| Compound | Space group | Method | Result |
|---|---|---|---|
| Ti4Mo3Cu | Pmmm, #47 | DFT (r2SCAN) | dimensionless electron–phonon coupling λel-ph 0.804; electronic mean free path at room temperature 2.686 nm |
| half-Heusler YNiBi | - | DFT (r2SCAN) | elastic stiffness C11 181 GPa; elastic stiffness C12 40.8 GPa; elastic stiffness C44 46.1 GPa |